When Cu3GeS4 (I-42m) is calculated with r²SCAN, the unit-cell volume is 287.4 Å³ and the number of atoms in the cell is 16. We ran r²SCAN on Hf<sub>3</sub>Zr<sub>3</sub>Os<sub>4</sub>Hg<sub>3</sub> (I4mm) and found that its volume of the unit cell (Z = 2) is 492.4 Å³. We ran PET-OMAD-S (machine-learned potential) on CuAg<sub>3</sub>Ge<sub>2</sub>S<sub>6</sub> (P1) and found that its volume of the unit cell is 246.0 Å³ and its number of atoms in the cell is 12. When KPu(AsO<sub>4</sub>)<sub>2</sub> (C2/m) is calculated with r²SCAN, the volume of the conventional unit cell (24 atoms) is 447.4 Å³. We ran r2SCAN+D3(BJ) on CuC<sub>2</sub>N<sub>2</sub>S<sub>2</sub> (P-1) (remark: not the ground state) and found that its unit-cell volume is 117.5 Å³ and its number of formula units Z is 1. We ran r2SCAN+SOC on ordered ZrAuAl<sub>0.25</sub>Ga<sub>0.75</sub> (P-43m) and found that its unit cell volume (12 atoms) is 245.6 Å³ and its volume per atom is 20.47 Å³. We ran r²SCAN on LaNiGa (C2/m) and found that its unit cell volume (Z = 4) is 245.2 Å³. When AgZn<sub>2</sub>(PO<sub>4</sub>)<sub>2</sub> (Pmna) is calculated with r²SCAN, the cell volume is 348.4 Å³ and the number of atoms in the cell is 26. We ran GGA-PBEsol on HfZrMo<sub>2</sub>O<sub>8</sub> (Pmmm) and found that its cell volume V is 123.2 Å³, its number of formula units Z is 1 and its volume per atom is 10.27 Å³. When Rb<sub>2</sub>In<sub>2</sub>PbSn (P4mm) is calculated with r²SCAN, the cell volume V (Z = 1) is 220.2 Å³. When Cu<sub>2</sub>InGaTe<sub>4</sub> (I-4) is calculated with MACE-MPA-0 (machine-learned potential), the unit-cell volume is 477.1 Å³ and the number of formula units Z is 2. We ran DFT-LDA on YNiAuZn (R3m) and found that its unit cell volume (hexagonal axes, 12 atoms) is 206.5 Å³.